DFT results

orthorhombic InGaSe$_{3}$ in Cmc2$_{1}$ by r2SCAN+rVV10 → average QTAIM atomic volume of In 16.7 Å^3, average QTAIM atomic volume of Ga 14.8 Å^3, average QTAIM atomic volume of Se 32.2 Å^3
Ag3AlF6 in Fm-3m by DFT-r2SCAN → average QTAIM atomic volume of Ag 19.5 Å^3, average QTAIM atomic volume of Al 2.9 Å^3, average QTAIM atomic volume of F 12.9 Å^3
monoclinic Y$_{3}$NpPu$_{2}$N$_{6}$ in C2/m by DFT-r2SCAN → average QTAIM atomic volume of Y 13.3 Å^3, average QTAIM atomic volume of Np 17.8 Å^3, average QTAIM atomic volume of Pu 17.8 Å^3, average QTAIM atomic volume of N 14.4 Å^3
orthorhombic Mn$_{2}$OF$_{3}$ in Pnma by r2SCAN+U → average QTAIM atomic volume of Mn 9.2 Å^3, average QTAIM atomic volume of O 15.7 Å^3, average QTAIM atomic volume of F 14.8 Å^3
Ag2Se in P4/nmm by r2SCAN+rVV10 → average QTAIM atomic volume of Ag 21.6 Å^3, average QTAIM atomic volume of Se 26.5 Å^3
Ac4Mg3Cd in P4/mmm by DFT-r2SCAN → average QTAIM atomic volume of Ac 36.8 Å^3, average QTAIM atomic volume of Mg 31.6 Å^3, average QTAIM atomic volume of Cd 37.0 Å^3
orthorhombic MnPd$_{3}$Ge$_{2}$ in Pnma by DFT-r2SCAN → average QTAIM atomic volume of Mn 11.3 Å^3, average QTAIM atomic volume of Pd 16.7 Å^3, average QTAIM atomic volume of Ge 14.4 Å^3
Li2HgAlF8 in Cmmm by DFT-r2SCAN → average QTAIM atomic volume of Li 3.0 Å^3, average QTAIM atomic volume of Hg 15.9 Å^3, average QTAIM atomic volume of Al 3.0 Å^3, average QTAIM atomic volume of F 13.5 Å^3
ZnGa2Bi2 in P4/mbm by DFT-r2SCAN → average QTAIM atomic volume of Zn 18.9 Å^3, average QTAIM atomic volume of Ga 20.4 Å^3, average QTAIM atomic volume of Bi 31.7 Å^3
tetragonal Hf$_{2}$Pd$_{2}$Au$_{2}$InAl in P$\bar{4}$m2 by DFT-r2SCAN → average QTAIM atomic volume of Hf 13.4 Å^3, average QTAIM atomic volume of Pd 20.5 Å^3, average QTAIM atomic volume of Au 23.4 Å^3, average QTAIM atomic volume of In 17.5 Å^3, average QTAIM atomic volume of Al 9.1 Å^3
monoclinic Cs$_{7}$Ni$_{4}$F$_{15}$ in P2$_{1}$/c by r2SCAN+U → average QTAIM atomic volume of Cs 33.5 Å^3, average QTAIM atomic volume of Ni 8.8 Å^3, average QTAIM atomic volume of F 14.4 Å^3
hexagonal NiPdP in P$\bar{6}$2m by DFT-r2SCAN → average QTAIM atomic volume of Ni 10.0 Å^3, average QTAIM atomic volume of Pd 14.2 Å^3, average QTAIM atomic volume of P 13.1 Å^3
monoclinic KMgVBr$_{6}$ in C2/c by r2SCAN+U+rVV10 → average QTAIM atomic volume of K 22.0 Å^3, average QTAIM atomic volume of Mg 5.9 Å^3, average QTAIM atomic volume of V 10.3 Å^3, average QTAIM atomic volume of Br 39.0 Å^3
MnTeO3 in Pnma by r2SCAN+U → average QTAIM atomic volume of Mn 10.3 Å^3, average QTAIM atomic volume of Te 15.5 Å^3, average QTAIM atomic volume of O 13.3 Å^3
tetragonal CsNaN$_{4}$ in I4$_{1}$/amd by DFT-r2SCAN → average QTAIM atomic volume of Cs 34.7 Å^3, average QTAIM atomic volume of Na 9.2 Å^3, average QTAIM atomic volume of N 17.7 Å^3
Y4ScIn in P21/m by DFT-r2SCAN → average QTAIM atomic volume of Y 26.1 Å^3, average QTAIM atomic volume of Sc 30.0 Å^3, average QTAIM atomic volume of In 44.4 Å^3
Cs3NbPo4 in I-43m by r2SCAN+rVV10 → average QTAIM atomic volume of Cs 42.4 Å^3, average QTAIM atomic volume of Nb 20.3 Å^3, average QTAIM atomic volume of Po 61.1 Å^3
monoclinic MgAl$_{2}$Te$_{2}$Se$_{2}$ in C2 by r2SCAN+rVV10 → average QTAIM atomic volume of Mg 7.3 Å^3, average QTAIM atomic volume of Al 7.3 Å^3, average QTAIM atomic volume of Te 48.8 Å^3, average QTAIM atomic volume of Se 40.7 Å^3
rhombohedral Y$_{6}$TeO$_{12}$ in R$\bar{3}$ by DFT-r2SCAN → average QTAIM atomic volume of Y 12.5 Å^3, average QTAIM atomic volume of Te 8.8 Å^3, average QTAIM atomic volume of O 14.5 Å^3
orthorhombic Sr$_{5}$Si$_{2}$As$_{6}$ in Pbam by r2SCAN+rVV10 → average QTAIM atomic volume of Sr 19.6 Å^3, average QTAIM atomic volume of Si 16.6 Å^3, average QTAIM atomic volume of As 36.1 Å^3
cubic Ho$_{4}$RhCd in F$\bar{4}$3m by DFT-r2SCAN → average QTAIM atomic volume of Ho 22.1 Å^3, average QTAIM atomic volume of Rh 31.3 Å^3, average QTAIM atomic volume of Cd 31.9 Å^3
orthorhombic YMgNi$_{10}$ in Pmmm by DFT-r2SCAN → average QTAIM atomic volume of Y 13.9 Å^3, average QTAIM atomic volume of Mg 6.0 Å^3, average QTAIM atomic volume of Ni 13.4 Å^3
monoclinic Ni$_{6}$CuGa$_{3}$ in P2$_{1}$/m by DFT-r2SCAN → average QTAIM atomic volume of Ni 11.4 Å^3, average QTAIM atomic volume of Cu 11.0 Å^3, average QTAIM atomic volume of Ga 11.5 Å^3
rhombohedral MgZr$_{3}$Ni$_{8}$ in R3m by DFT-r2SCAN → average QTAIM atomic volume of Mg 5.5 Å^3, average QTAIM atomic volume of Zr 13.9 Å^3, average QTAIM atomic volume of Ni 14.3 Å^3